We ran r2SCAN meta-GGA on HfNi4Zn (F-43m) and found that its average Hf Bader charge is 1.68 e, its average Ni Bader charge is -0.46 e and its average Zn Bader charge is 0.15 e.
We ran r2SCAN meta-GGA on AlGaMn2Ni4 (P4/mmm) and found that its average Mn Bader charge is 0.59 e, its average Ni Bader charge is -0.79 e, its average Ga Bader charge is 0.19 e and its average Al Bader charge is 1.77 e.
We ran r2SCAN+rVV10 on Ba2Pt (P-3m1) and found that its average Ba Bader charge is 0.86 e and its average Pt Bader charge is -1.72 e.
We ran r2SCAN meta-GGA on trigonal Cr2S3 and found that its average Cr Bader charge is 1.41 e and its average S Bader charge is -0.94 e.